Calculated properties

| Formula | Space group | Method | Conventional cell volume [Å³] | Number of atoms in the cell | Volume per atom [Å³] |
|---|---|---|---|---|---|
| orthorhombic OsP | Pnma, No. 62 | PBEsol | 111.1 | 8 | 13.89 |